DFT results

Crystal; Symmetry; Functional; Lowest optical phonon at the zone centre (negative if imaginary) [cm⁻¹]
CuPtW; P-6m2, #187; PET-OMAD-S (machine-learned potential); 77.63
ordered HgS0.2Te0.8; R3m, #160; r²SCAN; 13.15
ZrSSe; P21/m, #11; r2SCAN+rVV10; 68.21
MnNiGa4; P4/mmm; PET-OMat-S (machine-learned potential); 33.88